- Pb2Bi2Se5 in P-3m1, holes: HSE06 with spin–orbit coupling peak τ-scaled power factor σS²/τ at 300 K under the constraint abs(S) ≥ 100 μV K⁻¹ 24 ×10¹⁰ W/(m K² s)
- MnInAl<sub>2</sub> in I4/mcm: DFT (r2SCAN) largest atom-resolved magnetic moment 3.61 μB, magnetization 0.00 T, modulus of the electron spin polarization P(E<sub>F</sub>) 0.00 %, energy gain of the FM state over the most stable alternative spin configuration -148 meV per magnetic atom
- ZrAgGa in I4mm: MACE-MPA-0 (machine-learned potential) bulk modulus B 101 GPa
- SrZn<sub>5</sub>Ga<sub>7</sub> in Imm2: DFT (r2SCAN) worst-axis ρ<sub>0λ</sub> 13.2 ×10⁻¹⁶ Ω m²
- Hf<sub>2</sub>ZrSe<sub>6</sub> in Cm: hybrid DFT (HSE06) theoretical band gap 1.15 eV
- Cd<sub>4</sub>AsTe<sub>2</sub>I in I-42m: r2SCAN+rVV10 shifted to the HSE06 gap n(E ⊥ c) at 589 nm 2.95, c-axis refractive index at 589 nm 3.00
- β-Al<sub>1.25</sub>In<sub>0.25</sub>Ga<sub>0.5</sub>O<sub>3</sub>/β-Ga<sub>1.5</sub>Al<sub>0.5</sub>O<sub>3</sub> heterostructure, coherently strained to (001)-oriented β-Al<sub>1.25</sub>In<sub>0.25</sub>Ga<sub>0.5</sub>O<sub>3</sub>: a dielectric-dependent hybrid with spin–orbit coupling conduction-band edge of β-Ga1.5Al0.5O3 above that of β-Al1.25In0.25Ga0.5O3 -0.273 eV, theoretical E<sub>g</sub>(β-Al<sub>1.25</sub>In<sub>0.25</sub>Ga<sub>0.5</sub>O<sub>3</sub>) 5.997 eV, theoretical E<sub>g</sub>(β-Ga1.5Al0.5O3) 5.545 eV
- wollastonite-2M (CaSiO<sub>3</sub>), temp. 600 K: DFT (r2SCAN) κ<sub>ph</sub> 2.7 W/(m K), phonon thermal conductivity of the isotopically pure crystal 2.7 W/(m K), lattice thermal conductivity of a polycrystal with 100 nm grains 2.3 W/(m K), phononic thermal diffusivity 0.98 mm²/s, volumetric heat capacity at constant volume 2.75 MJ/(m³ K), heat-capacity-weighted anharmonic linewidth (% of frequency) 4.2